According to DFT (PBEsol), AlB2-type zirconium diboride (under uniaxial strain of +0.8% in the [11-20] direction) has a phonon-limited resistivity at 300 K of 5 μΩ cm. Measurements on unstrained ZrB2 (hexagonal, P6/mmm) find a resistivity of 9.2 μΩ cm.
According to r2SCAN meta-GGA, Hf2InB [P6_3/mmc, No. 194] has a phonon-limited resistivity at 300 K of 28 μΩ cm.
At the DFT (PBEsol) level, B1 niobium monocarbide (+1.6% isotropic strain within the (111) plane) shows a phonon-limited resistivity at 300 K of 20 μΩ cm. In the lab, unstrained NbC (cubic (A1), Fm-3m) shows a resistivity of 35 μΩ cm.
At the DFT (PBEsol) level, zirconium [Fm-3m, No. 225] shows a phonon-limited resistivity at 300 K of 31 μΩ cm. As measured, Zr (P63/mmc) has a resistivity of 41 μΩ cm (293 K, soft).
According to DFT (PBEsol), L12 ScAl3 [Pm-3m] (at 2.5 GPa) has a phonon-limited resistivity at 300 K of 6 μΩ cm.
At the DFT (PBEsol) level, Ru5Ir [R32, No. 155] shows a phonon-limited resistivity at 300 K of 7 μΩ cm.
According to DFT (PBEsol), Hf3TiN4 [Pm-3m, No. 221] has a phonon-limited resistivity at 300 K of 17 μΩ cm.
At the r2SCAN meta-GGA level, YbCd [Pm-3m] shows a phonon-limited resistivity at 300 K of 12 μΩ cm.